AlIn15O24 (#41)
functional: HSE06
calculated bandgap: 2.3 eV

monoclinic Ag2CO3
functional: vdW-DF2
calculated bandgap: 0.5 eV
experiment: band gap 2.5 eV (monoclinic)

AsIrTe (#198)
functional: mBEEF
calculated bandgap: 1.1 eV

Mo4Sc2Si5 (#72)
functional: r²SCAN
calculated bandgap: 0.0 eV